First-principles data

When Cd3Be5S4Se4 (P3m1, #156) is calculated with r²SCAN0, the calculated direct gap Eg,dir is 2.627 eV.